DFT results

With GGA-PBE, we obtain for L21 CuNi₂Sn a unit cell volume (16 atoms) of 215.0 Å³.
Calculations on HfZr₂MoC₄ (Cm) with MACE-MPA-0 (machine-learned potential) yield a unit cell volume (16 atoms) of 206.5 Å³.